{"formula": "CuOsTi4", "sg": "Cmmm, orthorhombic", "xc": "HSE06+D3", "net spin moment [μB/atom]": 0.00}
{"formula": "Al4W", "sg": "Cm, monoclinic", "xc": "HSE06+D3", "net spin moment [μB/atom]": 0.03}
{"formula": "cubic BAs", "xc": "r²SCAN+rVV10", "net spin moment [μB/atom]": 0.00}
{"formula": "Ca2K2NClF2", "sg": "R-3m, rhombohedral", "xc": "r2SCAN", "net spin moment [μB/atom]": 0.00}
{"formula": "In4TiLi3", "sg": "P4/mmm, tetragonal", "xc": "r2SCAN", "net spin moment [μB/atom]": 0.00}
{"formula": "Al3O5", "sg": "P-1", "xc": "r2SCAN", "net spin moment [μB/atom]": 0.00}
{"formula": "Mn3TlS6", "sg": "P-3m1, trigonal", "xc": "r²SCAN+rVV10", "net spin moment [μB/atom]": 0.96}
{"formula": "ZnAu2La5", "sg": "I4/mcm, tetragonal", "xc": "r2SCAN", "net spin moment [μB/atom]": 0.10}
{"formula": "CdSiSb2", "sg": "I-42d", "xc": "r²SCAN+rVV10", "net spin moment [μB/atom]": 0.00}
{"formula": "Ti4La4O12NF", "sg": "F-43m, cubic", "xc": "r²SCAN+U", "net spin moment [μB/atom]": 0.00}
{"formula": "ordered CoGa0.2Al0.8", "sg": "P4/mmm, tetragonal", "xc": "r2SCAN", "net spin moment [μB/atom]": 0.00}
{"formula": "ordered Fe3Ga0.5In0.5", "sg": "P4/mmm, tetragonal", "xc": "BEEF-vdW", "net spin moment [μB/atom]": 1.76}
{"formula": "Ti2CuCo3", "sg": "P3m1, trigonal", "case": "pressurized to 4.5 GPa", "xc": "GAM", "net spin moment [μB/atom]": 0.76}
{"formula": "Cu4FeV", "sg": "Cmmm, orthorhombic", "xc": "MGGAC", "remark": "doubtful", "net spin moment [μB/atom]": 0.00}
{"formula": "RuCoYb2O6", "sg": "P-1, triclinic", "xc": "r²SCAN+U", "net spin moment [μB/atom]": 0.10}
{"formula": "CrSrTeO6", "sg": "P-31c, trigonal", "xc": "r2SCAN", "net spin moment [μB/atom]": 0.00}